When tetragonal Ru$_2$Ti$_3$O$_{10}$ in P4$_2$/mnm, tetragonal is calculated with r²SCAN+U, the cell volume is 315.9 Å³, the number of atoms in the cell is 30 and the volume per atom is 10.53 Å³.
We ran r2SCAN on alpha-AlBaF$_5$ and found that its unit-cell volume is 375.5 Å³ and its number of formula units Z is 4.
We ran r2SCAN on rhombohedral SnLa$_2$SrO$_6$ in R$\bar{3}$, rhombohedral and found that its unit cell volume (hexagonal axes, Z = 3) is 470.6 Å³.
When Na2RhF6 in P42/mnm is calculated with r2SCAN, the conventional cell volume is 247.1 Å³ and the number of atoms in the cell is 18.
We ran r²SCAN0 on orthorhombic TaNb$_2$AsBi$_2$ in Imm2, orthorhombic and found that its conventional cell volume is 496.1 Å³ and its number of formula units Z is 4.
We ran r2SCAN on PtF4 in I41md (remark: doubtful: two programs disagree under PBEsol) and found that its conventional cell volume is 258.0 Å³, its number of atoms in the cell is 20 and its volume per atom is 12.90 Å³.
We ran rev-vdW-DF2 on monoclinic BaTlOBr in C2/m, monoclinic and found that its unit-cell volume (16 atoms) is 500.3 Å³ and its volume per atom is 31.27 Å³.
When trigonal Sn$_3$CuAg$_8$ in P3m1, trigonal is calculated with rVV10, the unit-cell volume is 243.7 Å³, the number of formula units Z is 1 and the volume per atom is 20.31 Å³.
When Ni5CuSn6 in P-3m1 is calculated with MS2, the unit-cell volume (Z = 1) is 201.9 Å³.
When tetragonal AlGa$_2$AgLa in I$\bar{4}$m2, tetragonal is calculated with r2SCAN, the unit cell volume is 204.7 Å³, the number of atoms in the cell is 10 and the volume per atom is 20.47 Å³.
When BaSr3Bi2O in Immm is calculated with HSE12+SOC, the unit cell volume (14 atoms) is 464.8 Å³.
When hexagonal HgCuAs in P6$_3$mc, hexagonal is calculated with PET-MAD-S 1.6 (machine-learned potential), the unit cell volume is 129.0 Å³ and the number of atoms in the cell is 6.
When monoclinic SnIn$_2$Br$_2$I$_4$ in C2/m, monoclinic is calculated with PBEsol, the cell volume V (18 atoms) is 643.4 Å³ and the volume per atom is 35.75 Å³.
When SrLa2Mg3Pd6Hg3 in F222 is calculated with SevenNet-0 (machine-learned potential), the unit cell volume (60 atoms) is 1329 Å³.
We ran PET-OMAD-S (machine-learned potential) on TiTaC2 in R3m and found that its unit cell volume (hexagonal axes, 12 atoms) is 160.5 Å³.
When tetragonal CuBa$_2$Si$_2$O$_7$ in P$\bar{4}$2$_1$m, tetragonal is calculated with PBEsol, the volume of the unit cell (24 atoms) is 361.4 Å³ and the volume per atom is 15.06 Å³.
When trigonal Pb$_3$SeTe$_2$ in P$\bar{3}$m1, trigonal is calculated with CHGNet 0.3.0 (machine-learned potential), the unit cell volume (6 atoms) is 202.0 Å³ and the volume per atom is 33.66 Å³.
We ran r²SCAN+rVV10 on orthorhombic Ca$_4$NSbTe in Cmcm, orthorhombic and found that its conventional cell volume is 720.7 Å³ and its number of atoms in the cell is 28.
When trigonal PtRb$_2$Br$_6$ in P$\bar{3}$m1, trigonal is calculated with r²SCAN+rVV10, the unit cell volume is 283.9 Å³, the number of atoms in the cell is 9 and the volume per atom is 31.54 Å³.
We ran r2SCAN on hexagonal Cr$_3$Ge$_2$ in P$\bar{6}$m2, hexagonal and found that its unit cell volume (5 atoms) is 68.40 Å³ and its volume per atom is 13.68 Å³.
We ran r2SCAN on orthorhombic AuCsSe in Cmcm, orthorhombic and found that its volume of the unit cell (Z = 4) is 442.7 Å³.
We ran SevenNet-l3i5 (machine-learned potential) on tetragonal InTe in I4/mcm and found that its unit cell volume is 542.7 Å³ and its number of formula units Z is 8.
We ran SCAN on rhombohedral AlB$_4$P$_3$As$_2$ in R3m, rhombohedral and found that its unit cell volume (hexagonal axes) is 420.2 Å³, its number of atoms in the cell is 30 and its volume per atom is 14.01 Å³.
We ran PBEsol on Sr2TeH2 in C2/m (remark: doubtful: it relaxed to a cell whose proportions differ from the given one's by over 8%) and found that its unit cell volume is 216.4 Å³ and its number of atoms in the cell is 10.
When cubic BiPdEr in F$\bar{4}$3m, cubic is calculated with LDA+U, the unit cell volume is 278.4 Å³ and the number of atoms in the cell is 12.
We ran HSE06 on orthorhombic GaInNAs in Pmc2$_1$, orthorhombic and found that its unit cell volume (8 atoms) is 149.1 Å³.
We ran r²SCAN+U on rhombohedral RhFeF$_6$ in R$\bar{3}$, rhombohedral and found that its unit cell volume (hexagonal axes, Z = 3) is 290.6 Å³.
We ran MACE-MPA-0 (machine-learned potential) on orthorhombic V$_2$HfO in Cmmm, orthorhombic and found that its unit cell volume is 117.0 Å³ and its number of atoms in the cell is 8.
When hexagonal CrHfZrC in P$\bar{6}$m2, hexagonal is calculated with SevenNet-l3i5 (machine-learned potential), the volume of the conventional unit cell (Z = 2) is 124.6 Å³.
We ran vdW-DF3-opt2 on tetragonal Fe$_2$Ge$_3$ in P$\bar{4}$c2, tetragonal and found that its conventional cell volume (Z = 4) is 270.8 Å³.
When HfTi2Pt4Sb4 in Ama2 is calculated with r2SCAN, the cell volume V is 961.2 Å³ and the number of atoms in the cell is 44.
When LaRh in Pm-3m is calculated with r2SCAN, the unit cell volume is 45.84 Å³ and the number of formula units Z is 1.